Formula	Symmetry	Functional	ħω_p (Drude) [eV]
Ca₆Zn₂In	Immm	r²SCAN+rVV10, from the optical spectrum	2.45
ThMg	P4/nmm	r²SCAN, from the optical spectrum	4.13
ScNb₂C₃	P3̄m1	r²SCAN, from the optical spectrum	4.69
La4Ge2Bi	I-42d	r²SCAN, from the optical spectrum	1.46
Ni20Zn3B6	Fm-3m	r²SCAN, from the optical spectrum	2.52